Calculated properties

Task: estimate the HSE06+D3 result for InSbTe3 (R3m, rhombohedral).
Answer: unit-cell volume (hexagonal axes, 15 atoms) 448.2 Å³

Q: What does HSE06 give for TiAu2Ga (P4/mmm)?
A: The conventional cell volume (Z = 1) is 68.03 Å³ and the volume per atom is 17.01 Å³.